MgAlSb (P3m1) by r2SCAN+rVV10 -> volume of the unit cell (Z = 24) 1768 Å³
CuCoP (P4/nmm) by PET-OMat-S (machine-learned potential) -> cell volume 71.83 Å³, number of atoms in the cell 6
SiSn (P-3m1) by PET-OMAD-S (machine-learned potential) -> unit cell volume 105.9 Å³, number of atoms in the cell 4
ScMn2 (Fd-3m) by HISS (remark: doubtful) -> unit cell volume (Z = 8) 502.0 Å³
VCuI2F (P2/m) by PET-OMat-S (machine-learned potential) -> unit cell volume (5 atoms) 126.0 Å³, volume per atom 25.19 Å³
Ti4Nb2C3S3 (C2/c) by r2SCAN -> unit-cell volume 619.2 Å³, number of formula units Z 4, volume per atom 12.90 Å³
AlNF (C2/m) by r2SCAN+rVV10 -> unit cell volume (Z = 4) 242.5 Å³
LaZnGa2 (P4/mmm) by SevenNet-0 (machine-learned potential) -> cell volume V (Z = 1) 89.05 Å³
ScNbGe (P4/nmm) by PBEsol -> unit cell volume (6 atoms) 110.8 Å³
Ba4CaSe5 (R-3m) by optB88-vdW -> unit cell volume (hexagonal axes) 1048 Å³, number of formula units Z 3
alpha-GeS by OFR2 -> conventional cell volume (8 atoms) 164.9 Å³
RbMnAs (P4/nmm) by r2SCAN+rVV10 -> volume of the unit cell (Z = 2) 156.3 Å³, volume per atom 26.05 Å³
ScRh2In (Fm-3m) by PBEsol -> volume of the conventional unit cell (Z = 4) 256.4 Å³, volume per atom 16.02 Å³
SnC (R3m) by PET-MAD-S 1.6 (machine-learned potential) -> unit cell volume (hexagonal axes, 66 atoms) 1061 Å³
Tc7Ge (P-6m2) by r2SCAN -> conventional cell volume (8 atoms) 113.4 Å³
tetragonal CaTiO3 by LDA -> cell volume V 215.4 Å³, number of atoms in the cell 20